Task: estimate the PBEsol result for monoclinic copper metasilicate [C2/c].
Answer: bandwidth W of the frontier d band 1.37 eV, t_max (frontier d bands) 0.142 eV, dimensionality of the strong-hopping network 2 and variation in orbital energy among the frontier d orbitals 0.00 eV

Q: What does PBEsol give for monoclinic copper(II) nitrate [C2/c]?
A: The bandwidth W of the frontier d band is 1.29 eV, the t_max (frontier d bands) is 0.152 eV, the dimensionality of the strong-hopping network is 2 and the variation in orbital energy among the frontier d orbitals is 0.00 eV.